According to r2SCAN, Ti5Si in #155 has a density of 4.58 g/cm^3, an energy above the convex hull of competing phases of 53 meV/atom, an atomisation energy per atom of 4.99 eV atom⁻¹ and an electronic DOS g(E_F) of 0.73 per eV per atom. According to r2SCAN+rVV10, TiSeS in #11 has a density of 4.17 g/cm^3, an atomisation energy per atom of 4.97 eV atom⁻¹ and an electronic DOS g(E_F) of 0.08 per eV per atom. At the r2SCAN+rVV10 level, CuPtMo2S6 in #149 shows a density of 6.01 g/cm^3, an energy above the convex hull of competing phases of 136 meV/atom, an atomisation energy per atom of 4.69 eV atom⁻¹ and an electronic DOS g(E_F) of 0.13 per eV per atom. At the r2SCAN+rVV10 level, zirconium dicarbonate (Zr(CO3)2) in #137 shows a density of 3.10 g/cm^3, an energy above the convex hull of competing phases of 110 meV/atom and an atomisation energy per atom of 6.36 eV atom⁻¹.